Calculated properties

- thallium bismuth selenide in #166: HSE conventional cell volume (hexagonal axes, 12 atoms) 363.0 Å³
- SrNi2Si2 in #139: r²SCAN conventional cell volume (10 atoms) 167.4 Å³, volume per atom 16.74 Å³
- Cu3CdZn2S6 in #156: MACE-MPA-0 (machine-learned potential) conventional cell volume 240.7 Å³, number of atoms in the cell 12, volume per atom 20.06 Å³
- Ca5Ge3 in #140: r²SCAN conventional cell volume (Z = 4) 874.2 Å³
- Li2UO4 in Cmmm: GGA-PBEsol conventional cell volume (14 atoms) 176.9 Å³
- Mg2ZrGeN4 in #8: GGA-PBEsol conventional cell volume 243.5 Å³, number of atoms in the cell 16
- Mn4TaS8 in #1: r²SCAN conventional cell volume 258.7 Å³, number of atoms in the cell 13
- RaSm2Mo4O16 in C2/c: HSE conventional cell volume (92 atoms) 1370 Å³
- CSi5 in #13: GFN1-xTB (tight binding) conventional cell volume 214.2 Å³, number of formula units Z 2, volume per atom 17.85 Å³
- SrCa2Te3 in #71: r2SCAN+D3(BJ)-ATM conventional cell volume (Z = 2) 403.7 Å³
- Cs2KRbSe6 in #8: r²SCAN conventional cell volume 716.9 Å³, number of formula units Z 2, volume per atom 35.85 Å³
- MoMnAl in #107: LAK conventional cell volume 82.80 Å³, number of formula units Z 2, volume per atom 13.80 Å³
- Ti2MoAu in #225: EAM (force field) conventional cell volume 281.5 Å³, number of atoms in the cell 16
- NbWSnP in #44: HSE conventional cell volume 139.8 Å³, number of formula units Z 2, volume per atom 17.47 Å³
- InCdBiBr4Cl2 in #5: rev-vdW-DF2 conventional cell volume (18 atoms) 620.1 Å³
- lanthanum sesquiselenide in #62: N12 conventional cell volume 545.9 Å³, number of atoms in the cell 20
- MgZn2HgTe4 in #82: GGA-PBEsol conventional cell volume 492.8 Å³, number of formula units Z 2
- BaSrSiSe4 in #11: r2SCAN+rVV10 conventional cell volume 403.1 Å³, number of atoms in the cell 14
- Cs4Mg2SbAsI2 in #1: DFT-LDA conventional cell volume (10 atoms) 416.0 Å³
- ordered Mg0.125Cd0.5Zn0.375Te in #156: GGA-PBEsol conventional cell volume 507.7 Å³, number of atoms in the cell 16
- Hg3SeTe2 in #115: PET-MAD-S 1.6 (machine-learned potential) conventional cell volume 403.0 Å³, number of formula units Z 2, volume per atom 33.58 Å³
- AgIn in #221: MACE-MPA-0 (machine-learned potential) conventional cell volume (2 atoms) 42.52 Å³, volume per atom 21.26 Å³
- Nb2TiZr2N5 in R3m: r²SCAN conventional cell volume (hexagonal axes, 30 atoms) 330.3 Å³
- HfMoZr4N6 in #6: r²SCAN conventional cell volume (12 atoms) 139.9 Å³
- CO in Pnma: r2SCAN+D3(BJ) conventional cell volume 158.1 Å³, number of atoms in the cell 8, volume per atom 19.77 Å³
- Pt7Ni4 in #2: r²SCAN conventional cell volume (11 atoms) 153.3 Å³, volume per atom 13.94 Å³
- AgNi2F6 in P21/c: r2SCAN+rVV10 conventional cell volume (Z = 2) 214.6 Å³, volume per atom 11.92 Å³
- LiTaO3 in Cmcm: GGA-PBE conventional cell volume (20 atoms) 288.5 Å³, volume per atom 14.42 Å³
- Li2BiNbO6 in #83: GGA-PBEsol conventional cell volume 120.5 Å³, number of formula units Z 1, volume per atom 12.05 Å³
- Mn2Pd3Ni3 in #47: r²SCAN conventional cell volume 104.8 Å³, number of formula units Z 1
- ScGaAl2N4 in Pm: r²SCAN conventional cell volume 92.61 Å³, number of formula units Z 1
- TaAgCo2 in #123: GGA-PBE conventional cell volume 54.91 Å³, number of formula units Z 1